C32H18F4 (space group P-1) by r²SCAN+rVV10 => unit cell volume (Z = 1) 514.6 Å³, volume per atom 9.530 Å³